Al1 Ga3 Te6 (#1) / PBEsol / unit cell volume 308.2 Å³ / number of formula units Z 1
cubic spinel ZnGa2O4 / r2SCAN / cell volume V 577.9 Å³ / number of formula units Z 8
N1 Se1 Ta1 (#14) / r2SCAN / conventional cell volume 175.6 Å³ / number of formula units Z 4
Li2Pd2Bi (R-3m) / r2SCAN / cell volume (hexagonal axes, Z = 3) 251.2 Å³ / volume per atom 16.75 Å³
ZnAl2O4 spinel / LDA / unit-cell volume (56 atoms) 514.5 Å³
Ru2CoNi (P4/mmm) / PET-OMat-S (machine-learned potential) / volume of the conventional unit cell (4 atoms) 49.65 Å³
In2 S1 Sn1 (#25) / SevenNet-0 (machine-learned potential) (remark: doubtful: it relaxed to a cell whose proportions differ from the given one's by over 8%) / unit cell volume (4 atoms) 129.8 Å³
Al1 Cr2 K1 O8 (#164) / r2SCAN / unit cell volume 174.5 Å³ / number of atoms in the cell 12
B2 Ni1 O6 Sn1 (#148) / HSE06 / volume of the unit cell (hexagonal axes) 283.8 Å³ / number of formula units Z 3
ZnSi2P2 (I41/amd) / r2SCAN / volume of the unit cell (20 atoms) 385.0 Å³ / volume per atom 19.25 Å³
Al16 Gd12 La4 O47 (#6) / r2SCAN / volume of the conventional unit cell (79 atoms) 839.8 Å³
Al2 Cu1 Ni3 (#156) / EAM (force field) (remark: doubtful: it relaxed to a cell whose proportions differ from the given one's by over 8%) / unit cell volume 76.69 Å³ / number of atoms in the cell 6